Task: estimate the r2SCAN result for Ca4ZrO6 (R-3c).
Answer: lattice thermal conductivity in its best direction at 300 K by the Boltzmann equation in r2SCAN 2.97 W/(m K)

Task: estimate the r2SCAN result for Ga₄Sr₃O₉ (P1̄).
Answer: lattice thermal conductivity in its best direction at 300 K by the Boltzmann equation in r2SCAN 2.49 W/(m K)

Task: estimate the r²SCAN+rVV10 result for ZrCl₂ (zirconium(II) chloride) (P6₃/mmc) (temperature: 300).
Answer: lattice thermal conductivity in its best direction at 300 K by the Boltzmann equation in r2SCAN 36.16 W/(m K), mean lattice thermal conductivity with one isotope of each element at 300 K by the Boltzmann equation in r2SCAN 26.97 W/(m K), share of the heat-carrying phonons' scattering that is by four-phonon collisions at 300 K by the Boltzmann equation in r2SCAN 4.0 %, free path beyond which half of the heat is carried at 300 K by the Boltzmann equation in r2SCAN 63.6 nm, lattice thermal conductivity along a at 300 K by the Boltzmann equation in r2SCAN 36.16 W/(m K) and lattice thermal conductivity along b at 300 K by the Boltzmann equation in r2SCAN 36.16 W/(m K)

Task: estimate the r²SCAN+rVV10 result for AlAgGeSe₄ (I4̄).
Answer: lattice thermal conductivity in its best direction at 300 K by the Boltzmann equation in r2SCAN 2.22 W/(m K)

Task: estimate the r2SCAN result for SnLa₂S₅ (Pbam) (temperature: 300).
Answer: lattice thermal conductivity in its best direction at 300 K by the Boltzmann equation in r2SCAN 3.43 W/(m K), mean lattice thermal conductivity with one isotope of each element at 300 K by the Boltzmann equation in r2SCAN 2.20 W/(m K), share of the heat-carrying phonons' scattering that is by four-phonon collisions at 300 K by the Boltzmann equation in r2SCAN 9.0 %, free path beyond which half of the heat is carried at 300 K by the Boltzmann equation in r2SCAN 13.9 nm, lattice thermal conductivity along a at 300 K by the Boltzmann equation in r2SCAN 1.76 W/(m K) and lattice thermal conductivity along b at 300 K by the Boltzmann equation in r2SCAN 1.37 W/(m K)

Task: estimate the r²SCAN+rVV10 result for MnGa2GeN4 (I-42m) (temperature: 300) (remark: without scattering by spins).
Answer: lattice thermal conductivity in its best direction at 300 K by the Boltzmann equation in r2SCAN 95.46 W/(m K), mean lattice thermal conductivity with one isotope of each element at 300 K by the Boltzmann equation in r2SCAN 97.52 W/(m K), lattice thermal conductivity along a at 300 K by the Boltzmann equation in r2SCAN 89.92 W/(m K), lattice thermal conductivity along b at 300 K by the Boltzmann equation in r2SCAN 89.92 W/(m K) and lattice thermal conductivity along c at 300 K by the Boltzmann equation in r2SCAN 95.46 W/(m K)

Task: estimate the r2SCAN result for HfPtO₄ (Pnma) (temperature: 300).
Answer: lattice thermal conductivity in its best direction at 300 K by the Boltzmann equation in r2SCAN 47.17 W/(m K), mean lattice thermal conductivity with one isotope of each element at 300 K by the Boltzmann equation in r2SCAN 20.64 W/(m K), share of the heat-carrying phonons' scattering that is by four-phonon collisions at 300 K by the Boltzmann equation in r2SCAN 5.0 %, free path beyond which half of the heat is carried at 300 K by the Boltzmann equation in r2SCAN 64.4 nm, lattice thermal conductivity along a at 300 K by the Boltzmann equation in r2SCAN 11.35 W/(m K) and lattice thermal conductivity along b at 300 K by the Boltzmann equation in r2SCAN 47.17 W/(m K)

Task: estimate the r2SCAN result for AlGa₂CaON₃ (P6₃mc) (temperature: 300).
Answer: lattice thermal conductivity in its best direction at 300 K by the Boltzmann equation in r2SCAN 55.77 W/(m K), mean lattice thermal conductivity with one isotope of each element at 300 K by the Boltzmann equation in r2SCAN 49.25 W/(m K), share of the heat-carrying phonons' scattering that is by four-phonon collisions at 300 K by the Boltzmann equation in r2SCAN 3.0 %, free path beyond which half of the heat is carried at 300 K by the Boltzmann equation in r2SCAN 69.3 nm, lattice thermal conductivity along a at 300 K by the Boltzmann equation in r2SCAN 55.77 W/(m K) and lattice thermal conductivity along b at 300 K by the Boltzmann equation in r2SCAN 55.77 W/(m K)